Simulation summary

| compound | symmetry | case | theory | remark | result |
|---|---|---|---|---|---|
| tetragonal WMgSr₂O₆ | - | point defect V_O, 8h site at (0.22, 0.29, 0) | r2SCAN with HSE06 band edges | further charges may be stable | double donor level (2+/1+) above E_v 3.46 eV; double donor level (2+/1+) below E_c 1.00 eV; donor level (1+/0) above E_v 3.93 eV; donor level (1+/0) below E_c 0.53 eV |
| AgZnInSe3 | Cm | Se vacancy, site 2a at 0.5 0 0.27 | DD-RSH-CAM | further charges may be stable | transition level (2+/0) above E_v 0.35 eV; transition level (2+/0) below E_c 0.99 eV |
| HfO2 | Pca21 | interstitial N | HSE06 | further charges may be stable | transition level (1-/3-) above E_v 3.67 eV; transition level (1-/3-) below E_c 2.41 eV |
| chalcopyrite CdSnP2 | I-42d | P on Cd's site | DD-RSH-CAM | - | triple donor level (3+/2+) above E_v 0.15 eV; triple donor level (3+/2+) below E_c 1.07 eV; double donor level (2+/1+) above E_v 0.33 eV; double donor level (2+/1+) below E_c 0.90 eV; donor level (1+/0) above E_v 1.17 eV; donor level (1+/0) below E_c 0.06 eV |
| CaV2O6 | C2/m | interstitial V | HSE06 | - | acceptor level (0/1-) above E_v 3.19 eV; acceptor level (0/1-) below E_c 1.31 eV |
| ZnAs2 | P21/c | S on As's site, site 4e at 0.07 0.74 0.89 | r2SCAN with HSE06 band edges | - | transition level (1+/1-) above E_v 0.67 eV; transition level (1+/1-) below E_c 0.24 eV |
| Cd4ZnS5 | R3m | S on Zn's site | DD-RSH-CAM | further charges may be stable | double donor level (2+/1+) above E_v 0.35 eV; double donor level (2+/1+) below E_c 2.42 eV; donor level (1+/0) above E_v 1.01 eV; donor level (1+/0) below E_c 1.76 eV; transition level (0/2-) above E_v 2.43 eV; transition level (0/2-) below E_c 0.34 eV |
| Ba3CaSi2 | Ibam | K on Ba's site, site 4a at 0 0 0.25 | HSE06 | - | acceptor level (0/1-) above E_v 0.00 eV; acceptor level (0/1-) below E_c 0.34 eV |
| AlN | - | Ca_Al–V_Al | r²SCAN | Ca_Al–v_Al(+2) can rearrange into a lower defect; the host may rearrange around Ca_Al–v_Al(+2); Ca_Al–v_Al(+1) can rearrange into a lower defect; the host may rearrange around Ca_Al–v_Al(+1); Ca_Al–v_Al can rearrange into a lower defect | double donor level (2+/1+) above E_v 0.12 eV |
| 4H-SiC | P6₃mc, hexagonal | Ga_Si–Ga_Si | r²SCAN | - | acceptor level (0/1-) above E_v 0.18 eV; double acceptor level (1-/2-) above E_v 0.74 eV |
| AgIn2PSe2 | I-4m2 | P on Se's site | r2SCAN+rVV10 with HSE06 band edges | - | acceptor level (0/1-) above E_v 0.67 eV; acceptor level (0/1-) below E_c 0.18 eV |
| SrTeSe₂ | Pm, monoclinic | point defect As_Se, 2c (-0.01, 0.25, 0.65) | r2SCAN+rVV10 with HSE06 band edges | - | acceptor level (0/1-) above E_v 0.07 eV; acceptor level (0/1-) below E_c 0.87 eV |
| TiO glass (atomic ratio Ti:O = 33.3:66.7) | - | point defect Feᵢ, averaged over sites | HSE06 | this method failed its lab check; a learned potential made the glass | transition level (4+/3+) above E_v 0.95 eV; transition level (4+/3+) below E_c 3.29 eV; triple donor level (3+/2+) above E_v 2.39 eV; triple donor level (3+/2+) below E_c 1.85 eV |
| 2H-SnS₂ | - | point defect Sn_S | HSE06 | further charges may be stable | transition level (4+/2+) above E_v 1.30 eV; transition level (4+/2+) below E_c 1.10 eV; transition level (2+/0) above E_v 1.70 eV; transition level (2+/0) below E_c 0.69 eV; transition level (0/2-) above E_v 2.10 eV; transition level (0/2-) below E_c 0.30 eV |
| ZnGaInO₄ | P2/m, monoclinic | Li_Zn–Li_Zn, alloy with ordered site occupancy | HSE06 | the host may rearrange around Li_Zn–Li_Zn(0) | acceptor level (0/1-) above E_v 0.68 eV; acceptor level (0/1-) below E_c 2.30 eV |
| AgMg2InTe4 | I-42m | In vacancy | HSE06 | - | transition level (0/2-) above E_v 1.20 eV; transition level (0/2-) below E_c 0.85 eV; triple acceptor level (2-/3-) above E_v 1.54 eV; triple acceptor level (2-/3-) below E_c 0.51 eV |
| beta-Ga2O3 | C2/m | N on O's site next to Ti on Ga's site | PBE0 | N_O–Ti_Ga(+5) may not be converged; N_O–Ti_Ga(+4) may not be converged; the host may rearrange around N_O–Ti_Ga(+5) | transition level (5+/4+) above E_v 0.89 eV |
| Na₈Si₇O₁₈ | R-3m, rhombohedral | point defect V_O, 18h site at (0.08, 0.92, 0.09) | r2SCAN with HSE06 band edges | The perfect crystal gains by a distortion that a defect or a carrier set off in another calculation, so it is probably unstable at 0 K, and these numbers are for the undistorted form | double donor level (2+/1+) above E_v 2.40 eV; double donor level (2+/1+) below E_c 4.11 eV; donor level (1+/0) above E_v 3.42 eV; donor level (1+/0) below E_c 3.08 eV; acceptor level (0/1-) above E_v 6.45 eV; acceptor level (0/1-) below E_c 0.06 eV |
| bixbyite Y₂O₃ | - | Hf_Y–Hᵢ | PBE0 | - | transition level (2+/0) above E_v 3.55 eV; acceptor level (0/1-) above E_v 5.74 eV |
| δ-GaSe | P6₃mc, hexagonal | point defect I_Se, 2a (0, 0, 0.36) | r2SCAN+rVV10 with HSE06 band edges | - | donor level (1+/0) above E_v 1.27 eV; donor level (1+/0) below E_c 0.59 eV; acceptor level (0/1-) above E_v 1.29 eV; acceptor level (0/1-) below E_c 0.57 eV |
| In₂BaO₄ | P2₁/m, monoclinic | point defect K_Ba | DD-RSH-CAM | further charges may be stable | acceptor level (0/1-) above E_v 1.68 eV; acceptor level (0/1-) below E_c 3.34 eV |
| monoclinic ZrO2 | P21/c | Nb on Zr's site next to Sc on Zr's site | HSE06 | - | donor level (1+/0) above E_v 0.42 eV; donor level (1+/0) below E_c 4.79 eV; acceptor level (0/1-) above E_v 4.02 eV; acceptor level (0/1-) below E_c 1.19 eV; double acceptor level (1-/2-) above E_v 4.63 eV; double acceptor level (1-/2-) below E_c 0.58 eV |
| InAgGeTe₄ | I-4, tetragonal | point defect F_Te | r2SCAN+rVV10 with HSE06 band edges | - | transition level (1+/1-) above E_v 0.55 eV; transition level (1+/1-) below E_c 0.80 eV |
| BiSb₇Te₁₂ | C2/m, monoclinic | point defect Biᵢ | r2SCAN+rVV10 with HSE06 band edges | further charges may be stable | triple donor level (3+/2+) above E_v 0.47 eV; triple donor level (3+/2+) below E_c 0.01 eV; double donor level (2+/1+) above E_v 0.48 eV; double donor level (2+/1+) below E_c 0.00 eV; donor level (1+/0) above E_v 0.48 eV; donor level (1+/0) below E_c 0.00 eV |